MgSc2O4 (space group Cmce, No. 64); r2SCAN; volume of the unit cell (Z = 4) 319.5 Å³
Cu2SiSeTe2 (space group Cmc21, No. 36); MACE-MPA-0 (machine-learned potential); volume of the unit cell 597.0 Å³; number of formula units Z 4
In4GaAl3P8 (space group P-4m2); r2SCAN; volume of the unit cell 367.2 Å³; number of formula units Z 1; volume per atom 22.95 Å³
CaCd2P2 (space group P-3m1, No. 164); BEEF-vdW; volume of the unit cell (Z = 1) 115.6 Å³; volume per atom 23.12 Å³
germanium(IV) sulfide (space group P6222, No. 180); r2SCAN; volume of the unit cell 262.6 Å³; number of atoms in the cell 9
Ba4CuAsS3 (space group P63/mmc, No. 194); r2SCAN; volume of the unit cell 546.5 Å³; number of atoms in the cell 18
Sb(TeO3)I (space group R32); r2SCAN; volume of the unit cell (hexagonal axes) 882.4 Å³; number of atoms in the cell 36; volume per atom 24.51 Å³
auricupride (AuCu3); LAK; volume of the unit cell 55.42 Å³; number of atoms in the cell 4; volume per atom 13.86 Å³